Simulation summary

* SrZnPF [P4/nmm], holes: HSE06+SOC Seebeck coefficient at 600 K and a carrier concentration of 1e+18 cm⁻³ 686 μV K⁻¹, Seebeck coefficient at 600 K and a carrier concentration of 1e+19 cm⁻³ 488 μV K⁻¹, Seebeck coefficient at 600 K and a carrier concentration of 1e+20 cm⁻³ 290 μV K⁻¹, Seebeck coefficient at 600 K and a carrier concentration of 1e+21 cm⁻³ 95 μV K⁻¹
* Li₂P₂S₆ [C2/m, #12], holes in the valence band: HSE06+SOC Seebeck coefficient at 600 K and a carrier concentration of 1e+18 cm⁻³ 698 μV K⁻¹, Seebeck coefficient at 600 K and a carrier concentration of 1e+19 cm⁻³ 500 μV K⁻¹, Seebeck coefficient at 600 K and a carrier concentration of 1e+20 cm⁻³ 309 μV K⁻¹, Seebeck coefficient at 600 K and a carrier concentration of 1e+21 cm⁻³ 144 μV K⁻¹
* CaLaBiTe [R3m, #160], negative charge carriers (e⁻): HSE06+SOC Seebeck coefficient at 600 K and a carrier concentration of 1e+18 cm⁻³ -121 μV K⁻¹, Seebeck coefficient at 600 K and a carrier concentration of 1e+19 cm⁻³ -223 μV K⁻¹, Seebeck coefficient at 600 K and a carrier concentration of 1e+20 cm⁻³ -166 μV K⁻¹, Seebeck coefficient at 600 K and a carrier concentration of 1e+21 cm⁻³ -51 μV K⁻¹
* SrNb₈O₁₄ [Pbam, #55], holes in the valence band: r²SCAN+SOC (remark: The undoped crystal's own electrons and holes change the coefficient by 10 μV/K or more up to 10¹⁸ per cm³ at 300 K, up to 10²⁰ at 600 K and up to 10²¹ at 900 K, and the second set's often at heavier doping and lower temperature too. Those values, of which some even have their sign reversed, hang on the gap, and on giving electrons and holes the same relaxation time. r2SCAN usually makes a gap too narrow. HSE06 gives these bands a gap of 0.92 eV) Seebeck coefficient at 600 K and a carrier concentration of 1e+18 cm⁻³ -254 μV K⁻¹, Seebeck coefficient at 600 K and a carrier concentration of 1e+19 cm⁻³ -151 μV K⁻¹, Seebeck coefficient at 600 K and a carrier concentration of 1e+20 cm⁻³ 314 μV K⁻¹, Seebeck coefficient at 600 K and a carrier concentration of 1e+21 cm⁻³ 180 μV K⁻¹
* BaCuScSe₃ [Cmcm, #63], negative charge carriers (e⁻): HSE06+SOC Seebeck coefficient at 600 K and a carrier concentration of 1e+18 cm⁻³ -528 μV K⁻¹, Seebeck coefficient at 600 K and a carrier concentration of 1e+19 cm⁻³ -332 μV K⁻¹, Seebeck coefficient at 600 K and a carrier concentration of 1e+20 cm⁻³ -152 μV K⁻¹, Seebeck coefficient at 600 K and a carrier concentration of 1e+21 cm⁻³ -47 μV K⁻¹
* Ag₃AsSe₄ [I-42m, #121], holes in the valence band: r²SCAN+SOC (remark: The undoped crystal's own electrons and holes change the coefficient by 10 μV/K or more up to 10¹⁹ per cm³ at 300 K, up to 10²⁰ at 600 K and up to 10²⁰ at 900 K, and the second set's often at heavier doping and lower temperature too. Those values, of which some even have their sign reversed, hang on the gap, and on giving electrons and holes the same relaxation time. r2SCAN usually makes a gap too narrow. HSE06 gives these bands a gap of 0.56 eV) Seebeck coefficient at 600 K and a carrier concentration of 1e+18 cm⁻³ -48 μV K⁻¹, Seebeck coefficient at 600 K and a carrier concentration of 1e+19 cm⁻³ 43 μV K⁻¹, Seebeck coefficient at 600 K and a carrier concentration of 1e+20 cm⁻³ 274 μV K⁻¹, Seebeck coefficient at 600 K and a carrier concentration of 1e+21 cm⁻³ 152 μV K⁻¹
* Bi2O2Se [C2/c], electrons: r²SCAN+SOC (remark: The undoped crystal's own electrons and holes change the coefficient by 10 μV/K or more up to 10¹⁸ per cm³ at 900 K, and the second set's often at heavier doping and lower temperature too. Those values hang on the gap, and on giving electrons and holes the same relaxation time. r2SCAN usually makes a gap too narrow. HSE06 gives these bands a gap of 1.41 eV) Seebeck coefficient at 600 K and a carrier concentration of 1e+18 cm⁻³ -529 μV K⁻¹, Seebeck coefficient at 600 K and a carrier concentration of 1e+19 cm⁻³ -333 μV K⁻¹, Seebeck coefficient at 600 K and a carrier concentration of 1e+20 cm⁻³ -153 μV K⁻¹, Seebeck coefficient at 600 K and a carrier concentration of 1e+21 cm⁻³ -46 μV K⁻¹
* BiAlTeO₆ [P-31c, #163], holes in the valence band: r²SCAN+SOC Seebeck coefficient at 600 K and a carrier concentration of 1e+18 cm⁻³ 606 μV K⁻¹, Seebeck coefficient at 600 K and a carrier concentration of 1e+19 cm⁻³ 409 μV K⁻¹, Seebeck coefficient at 600 K and a carrier concentration of 1e+20 cm⁻³ 224 μV K⁻¹, Seebeck coefficient at 600 K and a carrier concentration of 1e+21 cm⁻³ 107 μV K⁻¹